DFT results

AlAsO3 (space group P-31m) by r2SCAN+rVV10 => density 3.21 g/cm³, energy above competing phases 22 meV/atom, cohesive energy 5.39 eV/atom
sodium lanthanum titanium oxide (NaLaTiO4) (space group Ama2, No. 40) by r²SCAN => density 4.54 g/cm³, energy above competing phases 63 meV/atom, cohesive energy 6.19 eV/atom
hafnium rhodium arsenide (HfRhAs) (space group Pnma, No. 62) by r²SCAN => density 12.19 g/cm³, cohesive energy 5.95 eV/atom, states at Fermi level 0.06 per eV per atom
thorium manganese silicide (ThMnSi3) (space group I4mm, No. 107) by PBE => density 7.22 g/cm³, energy above competing phases 19 meV/atom, cohesive energy 5.32 eV/atom, states at Fermi level 0.64 per eV per atom
Rb2LiCrF6 (space group Fm-3m) by r2SCAN+U => density 4.20 g/cm³
BaSnF4 (barium tin tetrafluoride) (space group P4/nmm, No. 129) by r2SCAN+rVV10 => density 5.49 g/cm³, energy above competing phases -40 meV/atom, cohesive energy 4.93 eV/atom; vs measured: density = 5.15 g/cm³ (tetragonal, X-ray density)
sodium bismuth oxide (Na3BiO3) (space group I-43m, No. 217) by r²SCAN => density 4.88 g/cm³, energy above competing phases -78 meV/atom, cohesive energy 3.57 eV/atom
lanthanum zinc iodide (La3Zn4I) (space group R-3m, No. 166) by r²SCAN => density 6.28 g/cm³, cohesive energy 2.99 eV/atom